Computed values

1. Fd-3m ScNi2(111) on P4/mmm MnPt(110): r²SCAN+rVV10 separation work 3.78 J m-2, shortest interatomic distance across the interface 2.39 Å, ΔΦ (ScNi₂ relative to MnPt) 0.25 eV
2. SnGeSi₄ (space group Cm, monoclinic): PET-OMAD-S (machine-learned potential) Hill shear modulus 37.84 GPa, Hill Young's modulus E_H 96.69 GPa, ν (Hill average) 0.278, Vickers hardness (empirical model) 5.713 GPa, longitudinal sound speed in the polycrystalline material 5.733 km/s, transverse wave speed c_T in a polycrystalline solid 3.180 km/s
3. VPaPbO₅ (space group C2/c, monoclinic): r2SCAN meta-GGA hole mass m_h at 13 degrees from [101̄] 1.9 m_0, hole mass m_h at 6 degrees from [101] 4.2 m_0, effective mass of holes in the b direction 28 m_0
4. ZnK₄As₂ (space group R3̄m, rhombohedral): r²SCAN with spin–orbit coupling (remark: The undoped crystal's own electrons and holes change the coefficient by 10 μV/K or more up to 10¹⁸ per cm³ at 900 K, and the second set's often at heavier doping and lower temperature too. Those values hang on the gap, and on giving electrons and holes the same relaxation time. r2SCAN usually makes a gap too narrow. HSE06 gives these bands a gap of 1.41 eV) undoped electrical conductivity over relaxation time at 900 K 0.013 ×10¹⁸ per Ω m s